orthorhombic Sc2AlB6 (scandium aluminum boride) (Pbam) | DFT (r2SCAN) | highest Γ-point phonon frequency without LO–TO splitting 967 cm-1 | lowest optical phonon frequency 163 cm-1 | root-mean-square vibrational frequency 553 cm-1